Computed values

Q: What does r2SCAN give for cubic barium bismuth fluoride (BaBiF₇) (#205)?
A: The constant-volume heat capacity at 50 K is 51.3 J/(mol K), the constant-volume heat capacity at 100 K is 103.5 J/(mol K), the constant-volume heat capacity at 200 K is 165.6 J/(mol K), the constant-volume heat capacity at 298 K is 192.6 J/(mol K), the constant-volume heat capacity at 600 K is 215.1 J/(mol K) and the constant-volume heat capacity at 1000 K is 221.4 J/(mol K).

Task: estimate the PBEsol+DMFT result for orthorhombic cobalt nickel indium antimonide (CoNiInSb) (#51) (under biaxial strain of -1.5% in the (100) plane).
Answer: γel 14.496 mJ/(mol K²)

Task: estimate the r²SCAN+rVV10 result for PdGeO4 (C2/m).
Answer: lattice vibrational entropy at 50 K 4.8 J/(mol K), lattice vibrational entropy at 100 K 17.4 J/(mol K), lattice vibrational entropy at 200 K 51.0 J/(mol K), lattice vibrational entropy at 298 K 86.4 J/(mol K), lattice vibrational entropy at 600 K 171.6 J/(mol K) and lattice vibrational entropy at 1000 K 243.6 J/(mol K)

Q: What does r2SCAN give for Mg8Ir2Pt (Immm)?
A: The E_above_hull is 29 meV/atom, the cohesive energy is 3.48 eV per atom, the N(EF) is 0.37 per eV per atom, the bare Sommerfeld coefficient is 9.6 mJ/(mol K²), the calculated density is 6.64 g/cm³ and the E_form (SOC) is -0.408 eV per atom.

Q: What does r2SCAN give for marcasite-type RuAs₂?
A: The lattice vibrational entropy at 50 K is 3.6 J/(mol K), the lattice vibrational entropy at 100 K is 19.8 J/(mol K), the lattice vibrational entropy at 200 K is 55.2 J/(mol K), the lattice vibrational entropy at 298 K is 81.3 J/(mol K), the lattice vibrational entropy at 600 K is 131.1 J/(mol K) and the lattice vibrational entropy at 1000 K is 168.9 J/(mol K).

Task: estimate the r2SCAN result for monoclinic calcium gallium silicide (Ca₂Ga₂Si) (#12).
Answer: E_above_hull 53 meV/atom, cohesive energy 3.46 eV per atom, N(EF) 0.23 per eV per atom, bare Sommerfeld coefficient 2.70 mJ/(mol K²) and calculated density 3.54 g/cm³

Q: What does r2SCAN give for CrAl2 (Cmcm)?
A: The E_above_hull is 84 meV/atom, the cohesive energy is 3.68 eV per atom, the N(EF) is 0.29 per eV per atom, the bare Sommerfeld coefficient is 2.04 mJ/(mol K²) and the calculated density is 4.15 g/cm³.

Task: estimate the r2SCAN result for tetragonal Sc-Cu-Al compound ScCu₅Al₂ (#123).
Answer: E_above_hull 94 meV/atom, cohesive energy 4.07 eV per atom, N(EF) 0.33 per eV per atom, bare Sommerfeld coefficient 6.16 mJ/(mol K²) and calculated density 6.40 g/cm³